Li4CrGeO6 (space group C2) was studied in r2SCAN+U, where its electron band mass equals 8.00 m_0.
La2YO3 (space group #164) was studied in SevenNet-0 (machine-learned potential) (remark: without LO-TO splitting), where its maximum zone-center phonon frequency (no LO-TO splitting) equals 394 cm⁻¹.
Within WC, ScNi5 (space group F-43m) (remark: doubtful: it includes the strain energy of another functional's geometry) is found to have a ΔH_f of -0.25 eV per atom.
K substituting for Sr in Sr2IrNiO6 (space group I4/m) (1 in 8) was studied in HSE06, where its calculated widest gap in the density of states around E_F equals 1.262 eV, its calculated electronic gap between occupied and empty levels equals 0.000 eV, its total magnetization of the cell equals 19 μB and its largest on-site spin moment equals 1.794 μB.
Rb3CoH6 (space group Fm-3m) was studied in PBEsol, where its calculated smallest valence-to-conduction band gap at the same k-point equals 1.904 eV.
Within HSE06, copper(II) pyroarsenate (space group #15) is found to have a calculated electronic band gap of 4.20 eV.
Within r2SCAN, BaRhZnIn2 (space group P4/mmm) is found to have a reflectance at 450 nm of 57 %, a reflectance at 550 nm of 49 %, a reflectance at 633 nm of 46 % and a reflectance at 650 nm of 46 %.
rubidium trimolybdate (space group #15) was studied in HSE06, where its calculated minimum direct band gap equals 4.96 eV and its calculated band gap with SOC equals 4.90 eV.